Simulation summary

With Golden-rule ionisation rates on PBE orbitals with energies corrected to HSE06, we obtain for a 10 µm, 5×10¹⁵ cm⁻³ doped 3C-SiC drift region a hole impact-ionization threshold Eth of 3.60 eV.